{"compound": "V3Sb4", "space_group": "Fmmm", "method": "r2SCAN+rVV10", "cell volume V (56 atoms) [Å³]": 1264}